Simulation summary

Formula	Space group	System	Method	Result
Ga4Sb3As	I-42m	Mg on Ga's site	r2SCAN+rVV10 with HSE06 band edges	ε(0/-) − E_v 0.02 eV; E_c − ε(0/-) 0.85 eV
BCrNi	C2/m	-	r2SCAN	chromium 3d density of states at the Fermi energy per eV per chromium atom 0.64; nickel 3d density of states at the Fermi energy per eV per nickel atom 0.46; boron 2p density of states at the Fermi energy per eV per boron atom 0.12
MoO12Sb4	I4/mmm	-	r2SCAN+U and HSE06	ν of the strongest IR band 728 cm^-1; IR intensity of the most intense mode 3225 km/mol; total infrared intensity 14355 km/mol; maximum polar LO phonon wavenumber 896 cm^-1
S9Sb8Se3	P-1	-	r2SCAN+rVV10	C24 0.1 GPa; C25 0.0 GPa; C26 0.0 GPa; C34 0.3 GPa; C35 0.1 GPa; C36 0.0 GPa
Ga2Pd3	R-3m	-	r2SCAN	mean atomic volume 14.7 A^3/atom
CsCuLa2Se4	Cmcm	-	HSE06	computed E_gap 1.79 eV
RhRuSi2Y	I-4m2	-	r2SCAN	volume-normalised absorption cross-section of a small spherical particle in water over 400–700 nm 19 μm²/μm³; volume-normalised absorption cross-section of a small spherical particle in water over 700–1350 nm 6.5 μm²/μm³
S4Te2Ti3	P3m1	-	r2SCAN+D3(BJ)	lowest zone-centre optic mode frequency (negative when imaginary) 23.42 cm^-1